First-principles data

Formula, Symmetry, Theory, Result
Ti₃MoAl₂, P3̄m1, anisotropic Eliashberg theory in r2SCAN, "superconducting temperature by anisotropic Eliashberg theory in r2SCAN, with any correction for spin-orbit coupling 0.0 K"
SrS₂, Immm, HSE, calculated smallest direct gap 2.779 eV